First-principles data

RhAlI6 (C2, No. 5) by rVV10 (remark: without LO-TO splitting) => top zone-centre optical mode 237 cm⁻¹